Computed values

At the r2SCAN+rVV10 level, Y5SnTe5 [C2/m] shows a C44 of 22.2 GPa, a C55 of 43.3 GPa, a C66 of 22.4 GPa, a C15 of -15.2 GPa, a C25 of 0.5 GPa and a C35 of 15.3 GPa.
At the r²SCAN level, Mn2Rh3Pt4 [#12] shows a C46 of 2.9 GPa.
At the r²SCAN level, VFeGa [I4mm] shows a C11 of 192 GPa, a C12 of 71.9 GPa, a C13 of 112 GPa, a C33 of 177 GPa, a C44 of 96.9 GPa and a C66 of 133 GPa.
According to r²SCAN, Hf3Zr2Fe2 [#12] has a C44 of 44.0 GPa, a C55 of 35.5 GPa, a C66 of 54.2 GPa, a C15 of -15.2 GPa, a C25 of 1.1 GPa and a C35 of 3.7 GPa.
According to r2SCAN+rVV10, C14H13Ag2NO5P2 [P-1] has a C45 of -1.5 GPa, a C46 of 0.0 GPa and a C56 of 1.2 GPa.
According to r2SCAN+U, InVO(PO4) [#2] has a C44 of 57.3 GPa, a C55 of 77.2 GPa, a C66 of 56.7 GPa, a C14 of 11.1 GPa, a C15 of -5.3 GPa and a C16 of -1.5 GPa.
At the r²SCAN level, Mg2PtGa2 [#12] shows a C11 of 137 GPa, a C12 of 61.9 GPa, a C13 of 59.7 GPa, a C22 of 91.3 GPa, a C23 of 75.1 GPa and a C33 of 99.0 GPa.
According to r2SCAN+U, ZnMnF4 [#15] has a C44 of 30.9 GPa, a C55 of 43.1 GPa, a C66 of 7.8 GPa, a C15 of 8.2 GPa, a C25 of -4.5 GPa and a C35 of -10.1 GPa.